Within PET-OMat-S (machine-learned potential), orthorhombic RuCo2Si6 (#71) is found to have a volume of the conventional unit cell (Z = 2) of 247.8 Å³ and a volume per atom of 13.77 Å³. cubic Sc2GeSe4 (#227) was studied in HSEsol, where its volume of the conventional unit cell equals 1408 Å³ and its number of formula units Z equals 8. GaAl3As3Sb (Imm2) was studied in GFN1-xTB (tight binding), where its volume of the conventional unit cell equals 732.8 Å³ and its number of formula units Z equals 4. Within r2SCAN, orthorhombic Al3BN4 (#31) is found to have a volume of the conventional unit cell of 146.6 Å³, a number of formula units Z of 2 and a volume per atom of 9.160 Å³. RbDyGe2I8 (P-1) was studied in r2SCAN+rVV10, where its volume of the conventional unit cell equals 484.8 Å³, its number of formula units Z equals 1 and its volume per atom equals 40.40 Å³. H4NI phase III was studied in HSE06+D3, where its volume of the conventional unit cell equals 165.7 Å³, its number of formula units Z equals 2 and its volume per atom equals 13.80 Å³. rhombohedral ordered In1.5Ga0.5O3 (#146) was studied in PBEsol, where its volume of the conventional unit cell (hexagonal axes, 30 atoms) equals 358.4 Å³. epsilon-FeO(OH) (#31) was studied in r2SCAN, where its volume of the conventional unit cell (Z = 2) equals 66.16 Å³. famatinite-type Cu3AsSe4 was studied in r2SCAN, where its volume of the conventional unit cell equals 342.2 Å³ and its number of formula units Z equals 2. Within PBE+U, Sr2LaNi3O7 (Pmm2) is found to have a volume of the conventional unit cell of 177.3 Å³, a number of atoms in the cell of 13 and a volume per atom of 13.64 Å³. tetragonal LiAlSe2 (#115) was studied in PBEsol, where its volume of the conventional unit cell equals 90.57 Å³ and its number of formula units Z equals 1. Within LDA, rhombohedral LiMnCl3 (#148) is found to have a volume of the conventional unit cell (hexagonal axes) of 559.5 Å³, a number of atoms in the cell of 30 and a volume per atom of 18.65 Å³.